Within GGA-PBEsol, Cu7Zn [#225] is found to have a mean atomic volume of 11.5 A^3/atom.